r2SCAN+U gives Li₁₀MnFe₆AsO₃₂P₇ (#1) (element: Li) a calculated band gap after complete Li removal of 0.33 eV.